DFT results

According to PBEsol+DMFT, tetragonal Ta₆Mo (space group I4/mmm) has a coefficient of the T-linear term in the electronic heat capacity of 21.350 mJ/(mol K²).
According to PBEsol+DMFT, Fe6CN2 (space group P-31m) (at 15 GPa) has a coefficient of the T-linear term in the electronic heat capacity of 63.864 mJ/(mol K²).